DFT results

DFT-r2SCAN predicts that Sr2RhAu (Amm2) has a mean Bader basin volume V_Bader of Sr of 20.8 Å^3, a mean Bader basin volume V_Bader of Rh of 34.1 Å^3 and a mean Bader basin volume V_Bader of Au of 34.4 Å^3.
DFT-r2SCAN gives orthorhombic Pt3Co (Cmmm, no. 65) a mean Bader basin volume V_Bader of Co of 10.3 Å^3 and a mean Bader basin volume V_Bader of Pt of 16.0 Å^3.
DFT-r2SCAN predicts that rhombohedral OsRuBa2O6 (R-3m, no. 166) has a mean Bader basin volume V_Bader of Ba of 21.8 Å^3, a mean Bader basin volume V_Bader of Ru of 11.3 Å^3, a mean Bader basin volume V_Bader of Os of 10.4 Å^3 and a mean Bader basin volume V_Bader of O of 11.9 Å^3.
DFT-r2SCAN predicts that tetragonal AlRu5Hf2B2 (P4/mbm, no. 127) has a mean Bader basin volume V_Bader of Hf of 12.1 Å^3, a mean Bader basin volume V_Bader of Ru of 17.3 Å^3, a mean Bader basin volume V_Bader of Al of 6.0 Å^3 and a mean Bader basin volume V_Bader of B of 7.6 Å^3.
r2SCAN+rVV10 gives tetragonal SnMgAg2Te4 (I-42m, no. 121) a mean Bader basin volume V_Bader of Ag of 25.3 Å^3, a mean Bader basin volume V_Bader of Mg of 8.0 Å^3, a mean Bader basin volume V_Bader of Sn of 26.4 Å^3 and a mean Bader basin volume V_Bader of Te of 44.9 Å^3.
DFT-r2SCAN gives rhombohedral Cr9Ti4 (R-3m, no. 166) a mean Bader basin volume V_Bader of Ti of 10.6 Å^3 and a mean Bader basin volume V_Bader of Cr of 14.4 Å^3.
DFT-r2SCAN predicts that cubic AuPtTi6 (Pm-3, no. 200) has a mean Bader basin volume V_Bader of Ti of 12.3 Å^3, a mean Bader basin volume V_Bader of Pt of 28.0 Å^3 and a mean Bader basin volume V_Bader of Au of 27.4 Å^3.
DFT-r2SCAN gives LiCeCu2P2 (P-3m1) a mean Bader basin volume V_Bader of Li of 3.1 Å^3, a mean Bader basin volume V_Bader of Ce of 20.0 Å^3, a mean Bader basin volume V_Bader of Cu of 13.9 Å^3 and a mean Bader basin volume V_Bader of P of 22.0 Å^3.
DFT-r2SCAN gives rhombohedral RuAgO3 (R-3c, no. 167) a mean Bader basin volume V_Bader of Ag of 17.5 Å^3, a mean Bader basin volume V_Bader of Ru of 10.1 Å^3 and a mean Bader basin volume V_Bader of O of 12.0 Å^3.
DFT-r2SCAN gives monoclinic Ca2BaF8 (C2/m, no. 12) a mean Bader basin volume V_Bader of Ba of 23.6 Å^3, a mean Bader basin volume V_Bader of Ca of 11.4 Å^3 and a mean Bader basin volume V_Bader of F of 14.5 Å^3.
r2SCAN+rVV10 gives C8H4Cu2IN5 (C2/c) a mean Bader basin volume V_Bader of Cu of 13.4 Å^3, a mean Bader basin volume V_Bader of C of 10.2 Å^3, a mean Bader basin volume V_Bader of N of 12.3 Å^3, a mean Bader basin volume V_Bader of H of 6.0 Å^3 and a mean Bader basin volume V_Bader of I of 43.9 Å^3.
r2SCAN+rVV10 gives trigonal ThLi2I6 (P-31c, no. 163) a mean Bader basin volume V_Bader of Li of 4.2 Å^3, a mean Bader basin volume V_Bader of Th of 22.7 Å^3 and a mean Bader basin volume V_Bader of I of 50.2 Å^3.
DFT-r2SCAN predicts that triclinic InMg2 (P-1, no. 2) has a mean Bader basin volume V_Bader of Mg of 10.0 Å^3 and a mean Bader basin volume V_Bader of In of 47.4 Å^3.
DFT-r2SCAN predicts that orthorhombic CrN (Immm, no. 71) has a mean Bader basin volume V_Bader of Cr of 7.6 Å^3 and a mean Bader basin volume V_Bader of N of 10.2 Å^3.
DFT-r2SCAN predicts that trigonal Zn3Ni4Ta2 (P-3m1, no. 164) has a mean Bader basin volume V_Bader of Ta of 13.8 Å^3, a mean Bader basin volume V_Bader of Ni of 13.0 Å^3 and a mean Bader basin volume V_Bader of Zn of 12.2 Å^3.
DFT-r2SCAN gives monoclinic NbTiMg2N4 (P2/m, no. 10) a mean Bader basin volume V_Bader of Mg of 4.6 Å^3, a mean Bader basin volume V_Bader of Ti of 7.5 Å^3, a mean Bader basin volume V_Bader of Nb of 9.9 Å^3 and a mean Bader basin volume V_Bader of N of 13.6 Å^3.